Calculations on SrPtF6 (No. 166) with SevenNet-0 (machine-learned potential) yield a cell volume V (hexagonal axes, 24 atoms) of 336.8 Å³. With r2SCAN+rVV10, we obtain for CsLiGa2Te2S2 (No. 12) a volume of the conventional unit cell of 935.4 Å³ and a number of formula units Z of 4. Calculations on MgGaAlO4 (No. 91) with r2SCAN meta-GGA yield a unit cell volume of 269.9 Å³ and a number of atoms in the cell of 28. With vdW-DF, we obtain for BaPbZr2O6 (No. 25) a volume of the conventional unit cell (10 atoms) of 155.8 Å³. Calculations on ordered SrAl0.5Ga1.5S2Se2 (No. 6) with PET-OMat-S (machine-learned potential) yield a unit cell volume of 366.4 Å³ and a number of atoms in the cell of 14. With optB86b-vdW, we obtain for B1 NaF a cell volume V (8 atoms) of 100.6 Å³. Calculations on V12Re3Tc (Cmmm) with r2SCAN meta-GGA yield a cell volume (Z = 2) of 430.7 Å³. With r2SCAN meta-GGA, we obtain for YPd (No. 63) a cell volume (Z = 4) of 178.7 Å³. Calculations on In2AlAs3 (No. 139) with r2SCAN+rVV10 yield a unit cell volume of 254.7 Å³ and a number of atoms in the cell of 12. With r2SCAN meta-GGA, we obtain for Zr2Se (No. 194) a volume of the conventional unit cell of 131.6 Å³ and a number of formula units Z of 2. Calculations on MgO (No. 216) with rigid-ion Morse (force field) yield a unit cell volume (Z = 4) of 97.00 Å³ and a volume per atom of 12.12 Å³. Calculations on hexagonal perovskite Ba5Nb4O15 with r2SCAN meta-GGA yield a unit cell volume (24 atoms) of 345.8 Å³.